First-principles data

We ran r2SCAN+SOC on MnFe2NiN (P4/mmm) and found that its Ni orbital moment for magnetization along the a axis is 0.080 Bohr magnetons and its N orbital moment for magnetization along the a axis is 0.002 Bohr magnetons.

When C4O8N8Cl4 (P2_1/c) is calculated with r2SCAN+rVV10, the 2p-projected electron count per C site in the occupied bands is 2.0, the DOS-weighted average of E − E_VBM over occupied C 2p states is -6.25 eV, the 2p-projected electron count per O site in the occupied bands is 4.3, the DOS-weighted average of E − E_VBM over occupied O 2p states is -3.86 eV, the 2p-projected electron count per N site in the occupied bands is 2.5 and the DOS-weighted average of E − E_VBM over occupied N 2p states is -5.88 eV.

We ran r2SCAN on La8YRu27Si17C (Amm2) (ISPIN = 1) and found that its mass density is 8.29 g/cm^3, its energy of cohesion is 6.06 eV atom⁻¹ and its electronic density of states at the Fermi level N(EF) is 0.449 per eV per atom.

We ran r2SCAN on the Mg-Zn-Ga compound Mg2ZnGa (P4/mmm) and found that its product of resistivity and electron mean free path along the least favourable axis is 8.64 ×10⁻¹⁶ Ω m².

We ran HSE06 on ordered ScP0.25Sb0.75 (Cmmm) and found that its atomic volume is 23.5 Å³/atom.

We ran r2SCAN on Ba2ThPoO6 (R-3) and found that its O NQCC (absolute value) is 1.81 MHz and its highest ν_NQR(O) is 0.502 MHz.

We ran r2SCAN on PdS2O7 (palladium(II) disulfate) (P2_1/c) (at a temperature of 300 K) and found that its thermal-conductivity-weighted median phonon group velocity is 2.3 km s⁻¹.

We ran r2SCAN on Pd5Ge (palladium germanide) (Cmmm) and found that its ε″ (interband, 3 eV) is 12 and its ε″ (interband, 5 eV) is 5.9.

We ran r2SCAN+rVV10 shifted to the HSE06 gap on PaO2Cl (Cmcm) and found that its refractive index at 589 nm for light polarized along a is 2.06, its index of refraction along b at a wavelength of 589 nm is 2.01 and its n (E ∥ c, λ = 589 nm) is 2.13.

When the La-Ru-Zn compound LaRuZn11 (C2/m) is calculated with r2SCAN, the principal component of the electric field gradient at the lanthanum site is -13.3 ×10²¹ V/m², the EFG asymmetry parameter η at the La site is 0.71, the La NQCC (absolute value) is 66.3 MHz, the highest ν_NQR(La) is 13.4 MHz, the principal component of the electric field gradient at the ruthenium site is 2.12 ×10²¹ V/m² and the EFG asymmetry parameter η at the Ru site is 0.12.

When Fe2Si8As3P5 (P1) (ordered P1 structure with 53% unlike-atom pairs) is calculated with HSE06, the E_form is -0.16 eV atom⁻¹.

When double perovskite calcium orthotellurate is calculated with r2SCAN with HSE06 band edges, the Fermi-level limit for hole doping measured upward from the top of the valence band is 1.00 eV and the n-type doping limit (E_CBM − EF) is 1.45 eV.

We ran HSE06 on CuBeGaSe3 (Cm) and found that its highest principal lattice thermal conductivity at room temperature from the Peierls–Boltzmann equation with the HSE06 hybrid functional is 10.94 W/m-K and its ΔκL/κL from natural to isotopically pure composition (HSE06, 300 K) is 1.7 %.

We ran r2SCAN+rVV10 on wurtz-stannite Ag2CdSnS4 and found that its lattice vibrational free energy at 50 K is 30 meV/atom, its lattice vibrational free energy at 100 K is 23 meV/atom, its lattice vibrational free energy at 200 K is -1 meV/atom, its lattice vibrational free energy at 298 K is -36 meV/atom, its lattice vibrational free energy at 600 K is -185 meV/atom and its lattice vibrational free energy at 1000 K is -443 meV/atom.

When Cs2BH4 (P2_1/m) is calculated with r2SCAN+rVV10, the plasma energy is 1.88 eV, the rms band velocity at the Fermi level is 4.82 ×10⁵ m/s, the ρ0λ product is 67.1 ×10⁻¹⁶ Ω m², the lowest free-carrier plasma energy is 0.23 eV, the largest principal value of ωp is 2.30 eV and the figure of merit ρλ along the optimal transport axis is 44.1 ×10⁻¹⁶ Ω m².

We ran PBEsol on CoGaAl2 (Cmcm) and found that its room-temperature resistivity is 19.4 uOhm cm.

When Zr2NiSi2 (zirconium nickel silicide) (C2/m) is calculated with r2SCAN, the stiffness matrix element C11 is 248 GPa, the stiffness matrix element C12 is 131 GPa, the stiffness matrix element C13 is 119 GPa, the stiffness matrix element C22 is 254 GPa, the stiffness matrix element C23 is 105 GPa and the stiffness matrix element C33 is 261 GPa.

When La2ScRh4As3 (P-4m2) is calculated with r2SCAN, the stiffness matrix element C11 is 189 GPa, the stiffness matrix element C12 is 97.0 GPa, the stiffness matrix element C13 is 111 GPa, the stiffness matrix element C33 is 182 GPa, the stiffness matrix element C44 is 32.8 GPa and the stiffness matrix element C66 is 77.0 GPa.

When MnTaS4 (Pmn21) is calculated with r2SCAN+rVV10 (remark: metallic, and in good metals electrons carry most of the heat), the bulk-to-shear modulus ratio is 1.59, the longitudinal wave speed cL is 3.76 km s⁻¹, the shear-wave speed cs is 2.20 km s⁻¹, the mean sound velocity vm is 2.44 km s⁻¹, the Debye temp. is 271 K and the κ_min is 0.63 W/m-K.

When GeF2 (P212121) is calculated with r2SCAN+rVV10, the stiffness matrix element C11 is 23.2 GPa, the stiffness matrix element C12 is 20.2 GPa, the stiffness matrix element C13 is 7.9 GPa, the stiffness matrix element C22 is 45.9 GPa, the stiffness matrix element C23 is 10.8 GPa and the stiffness matrix element C33 is 40.4 GPa.

We ran r2SCAN on the Sr-Au-Zn-Ga compound SrAuZnGa2 (I-4m2) and found that its average Bader volume of Sr is 19.0 Å3, its average Bader volume of Au is 26.6 Å3, its average Bader volume of Zn is 18.1 Å3 and its average Bader volume of Ga is 20.2 Å3.

We ran r2SCAN on Na3Cu2O4 (sodium copper oxide) (P2_1/c) and found that its net magnetic moment μ is 0.00 Bohr magnetons per atom.

When YTa2O5N (Pc) is calculated with HSE06, on the structure from HSEsol, the HSE06 electronic dielectric constant is 4.98.

We ran MS-PBEl on Hg5SSeTe3 (Cm) (remark: doubtful: it includes the strain energy of another functional's geometry) and found that its E_form is -0.18 eV atom⁻¹.

When C14H15O22S4Sc3 (P-1) is calculated with HSE06, the computed 1L band gap is 4.72 eV.

We ran r2SCAN on the La-Y-Au compound LaY2Au6 (Immm) and found that its Fermi-level DOS projected onto La 5d orbitals (per eV per La atom) is 0.85, its Fermi-level DOS projected onto La 4f orbitals (per eV per La atom) is 0.11, its Fermi-level DOS projected onto Y 4d orbitals (per eV per Y atom) is 0.80 and its Fermi-level DOS projected onto Au 5d orbitals (per eV per Au atom) is 0.044.

We ran r2SCAN on the Mg-Rh-Pd compound MgRhPd14 (Amm2) and found that its average Bader volume of Mg is 5.2 Å3, its average Bader volume of Rh is 16.4 Å3 and its average Bader volume of Pd is 15.6 Å3.

When HfZrS (C2/m) is calculated with r2SCAN, the g(EF) is 0.27 per eV per atom.

When Sc2Pt4AlSi3 (scandium platinum aluminum silicide) (P-4m2) is calculated with r2SCAN, the L* is 73, the colour parameter a* is 3, the b* is 3 and the chroma in the CIE L*a*b* colour space is 4.

We ran HSE06 on Cs2LiIrBr6 (P-3m1) and found that its computed min. direct gap is 3.06 eV, its bandgap calculated with spin–orbit coupling (SOC) is 2.92 eV and its computed smallest same-k valence-to-conduction gap with SOC is 2.92 eV.

When LiPN2 (I-42d) is calculated with PBEsol, with HSE06's band energies, the acoustic phonon contribution to electron resistivity (to the nearest 5%) is 20 %, the momentum relaxation time τm of electrons is 77 fs, the mobility of electrons along the most favourable axis, calculated with full matrix elements is 320 cm2/V·s, the abs(S) at ne = 10¹⁸ cm⁻³ (same model) is 340 uV/K, the m*_DOS (electrons, HSE06 bands) is 0.44 mₑ and the acoustic-phonon share of the inverse hole mobility 1/μh (nearest 5%) is 15 %.

When ScTa2Fe9 (R-3m) is calculated with r2SCAN, the plasma energy is 2.89 eV, the rms band velocity at the Fermi level is 3.11 ×10⁵ m/s, the ρ0λ product is 19.8 ×10⁻¹⁶ Ω m², the lowest free-carrier plasma energy is 2.34 eV, the largest principal value of ωp is 3.13 eV and the figure of merit ρλ along the optimal transport axis is 17.2 ×10⁻¹⁶ Ω m².